Simulation summary

We ran r2SCAN on PbGe4S2Se3 (R3m, #160) and found that its volume of the conventional unit cell (hexagonal axes) is 711.0 Å³ and its number of atoms in the cell is 30.
When NiSiP (F-43m, #216) is calculated with r²SCAN+rVV10, the unit cell volume (12 atoms) is 162.5 Å³.
We ran r2SCAN on NbVRu3Sn2 (R3m, #160) and found that its unit-cell volume (hexagonal axes) is 354.6 Å³, its number of atoms in the cell is 21 and its volume per atom is 16.88 Å³.
When In2Al4P3As3 (P3m1, #156) is calculated with r2SCAN, the unit cell volume is 280.5 Å³ and the number of formula units Z is 1.
When HfFe6Al6 (Immm, #71) is calculated with r2SCAN, the unit cell volume is 353.6 Å³, the number of formula units Z is 2 and the volume per atom is 13.60 Å³.
We ran LDA on InAl3P2As2 (Amm2, #38) and found that its conventional cell volume is 356.0 Å³, its number of formula units Z is 2 and its volume per atom is 22.25 Å³.
When MgPt2Zn3 (P6/mmm, #191) is calculated with PBEsol, the volume of the conventional unit cell is 95.55 Å³, the number of atoms in the cell is 6 and the volume per atom is 15.93 Å³.
We ran r2SCAN on LiLu2CuSe4 (R-3m, #166) and found that its unit cell volume (hexagonal axes) is 1069 Å³, its number of formula units Z is 6 and its volume per atom is 22.27 Å³.
When InZr3 (I4/mmm, #139) is calculated with PET-MAD-S 1.6 (machine-learned potential), the volume of the conventional unit cell is 179.3 Å³, the number of formula units Z is 2 and the volume per atom is 22.41 Å³.
When K2PtTe2 (Immm, #71) is calculated with r2SCAN, the unit cell volume is 327.1 Å³ and the number of formula units Z is 2.
When CsTlCu2BrCl3 (P1, #1) is calculated with PBEsol, the unit-cell volume (Z = 1) is 247.1 Å³.
We ran HSE06 on Sr2Zr3O8 (C2/m, #12) and found that its unit-cell volume is 399.8 Å³ and its number of atoms in the cell is 26.
We ran SevenNet-0+D3(BJ) (machine-learned potential) on tetragonal SrZrO3 and found that its volume of the unit cell (20 atoms) is 282.4 Å³.
When MgRu2OsGeSi3 (P-1) is calculated with r2SCAN, the volume of the unit cell is 231.4 Å³, the number of atoms in the cell is 16 and the volume per atom is 14.46 Å³.
When Cu3Fe2Co (Pm, #6) is calculated with EAM (force field), the cell volume V is 71.79 Å³, the number of atoms in the cell is 6 and the volume per atom is 11.97 Å³.
We ran PET-OMAD-S (machine-learned potential) on SnGe2Si5 (P-42m, #111) and found that its cell volume V is 177.7 Å³ and its number of formula units Z is 1.
We ran r²SCAN+D3 on TaAs2S2 (R3m, #160) and found that its conventional cell volume (hexagonal axes, Z = 3) is 317.1 Å³.
We ran r2SCAN on Sc4TiN4 (I4/m, #87) and found that its cell volume V (Z = 2) is 221.4 Å³ and its volume per atom is 12.30 Å³.
We ran r²SCAN+D3(BJ) on Al2HfO5 (Cmcm) and found that its cell volume is 350.5 Å³ and its number of atoms in the cell is 32.
When KO4I (I41/a) is calculated with PBE, the volume of the unit cell (24 atoms) is 446.1 Å³.
When In4As3Sb (R3m, #160) is calculated with r2SCAN, the unit cell volume (hexagonal axes) is 723.6 Å³ and the number of formula units Z is 3.
When Sc3Ru2Al (P4/mmm, #123) is calculated with r2SCAN, the cell volume is 104.4 Å³ and the number of formula units Z is 1.
When BaAl2Te4 (P4/nbm) is calculated with HSE06+D3, the volume of the conventional unit cell (Z = 2) is 459.6 Å³.
When AuF2 (Immm, #71) is calculated with LDA, the cell volume (6 atoms) is 86.74 Å³.
We ran optB88-vdW on double perovskite Cs2TlAgBr6 and found that its unit cell volume (40 atoms) is 1392 Å³.
When Hf2VTa6C6 (Immm, #71) is calculated with r2SCAN, the cell volume V (Z = 2) is 396.3 Å³ and the volume per atom is 13.21 Å³.
When CuGaCr4Te8 (F-43m, #216) is calculated with r²SCAN+rVV10, the unit-cell volume (Z = 4) is 1441 Å³.
We ran PBEsol on TaNb10 (C2/m, #12) and found that its conventional cell volume (Z = 2) is 384.1 Å³.
We ran r2SCAN on AuCu3 (Pmmm) and found that its unit cell volume is 52.23 Å³ and its number of atoms in the cell is 4.
When Cs2LiIrI6 (Fm-3m, #225) is calculated with r2SCAN, the unit-cell volume is 1532 Å³ and the number of atoms in the cell is 40.
We ran SevenNet-0 (machine-learned potential) on Ni2HgGa (P4_2/mmc, #131) and found that its unit cell volume is 228.1 Å³ and its number of formula units Z is 4.
When CoPd3O6 (Cmmm) is calculated with r²SCAN+U, the unit-cell volume (20 atoms) is 218.8 Å³.